Calculated properties

- cubic CoGe2 (cobalt digermanide) (Fm-3m, no. 225): r²SCAN unit cell volume (12 atoms) 175.7 Å³
- monoclinic InSbS2Se (P21/m, no. 11): r2SCAN+D3(BJ) unit cell volume 263.2 Å³, number of atoms in the cell 10
- cubic GaCu4Zr (F-43m, no. 216): r²SCAN unit cell volume (24 atoms) 329.8 Å³, volume per atom 13.74 Å³
- Ga2C2ON4 (P1): r2SCAN+rVV10 unit cell volume 1047 Å³, number of formula units Z 8
- orthorhombic TiFeBiPbO6 (Imm2, no. 44): GGA-PBEsol unit cell volume 263.0 Å³, number of atoms in the cell 20
- ScRh2In (Fm-3m): r²SCAN unit cell volume (16 atoms) 261.1 Å³
- triclinic Rh3CoSb4P4 (P1, no. 1): r²SCAN unit cell volume (Z = 1) 215.3 Å³
- hexagonal NiCsO2 (P622, no. 177): r2SCAN+U unit cell volume 475.4 Å³, number of atoms in the cell 24
- monoclinic Fe5Mn3As4 (Pm, no. 6): r²SCAN unit cell volume 174.6 Å³, number of formula units Z 1, volume per atom 14.55 Å³
- TlBiW2O6 (Pmm2): GGA-PBEsol unit cell volume 129.1 Å³, number of formula units Z 1
- cubic CoRbCs2O6 (Fm-3m, no. 225): LDA (remark: doubtful: the run may have ended in a false, metastable or unconverged electronic or spin state) unit cell volume (40 atoms) 692.8 Å³
- cubic Ag2MgY (Fm-3m, no. 225): r²SCAN unit cell volume 337.8 Å³, number of formula units Z 4, volume per atom 21.11 Å³
- orthorhombic Al2InSbAs2 (Imm2, no. 44): GGA-PBEsol unit cell volume 317.3 Å³, number of formula units Z 2
- tetragonal GaZn2Cd (P4/mmm, no. 123): HSE06 unit cell volume (Z = 1) 73.02 Å³
- rhombohedral Zn6Se5Te (R3, no. 146): LDA unit cell volume (hexagonal axes, 36 atoms) 811.9 Å³, volume per atom 22.55 Å³
- H4MgO2Cl2 (C2/m): r²SCAN (remark: doubtful) unit cell volume 222.3 Å³, number of formula units Z 2, volume per atom 12.35 Å³